Simulation summary

zinc beryllium sulfide (ZnBe2S3) (Fdd2) was studied in r2SCAN+rVV10, where its total spin moment equals 0.00 μB per formula unit.

Within DFT-r2SCAN, lead molybdenum fluoride (PbMoF6) (R-3m) (remark: another spin order may be lower) is found to have a magnetic moment of 2.0 μB/formula unit.